First-principles data

Calculations on W2V2CN3 (Cmmm) (lattice fixed to that of Ti2V2CN3) with DFT (LDA) yield a DOS within ~0.2 eV of E_F of 0.638 states/eV per atom. Calculations on NaNbF5 (C2/c) with DFT-r2SCAN yield a net spin moment of 0.1 μB/atom. Calculations on Ti5Cu4Pt (P4/mmm) with r2SCAN+rVV10 yield a mean atomic volume of 15 Å3/atom. Calculations on CuZnSi2O6 (C2/c) with r2SCAN+U yield an energy above the convex hull of 39 meV per atom and a crystallographic density D_x of 4.22 g/cm³.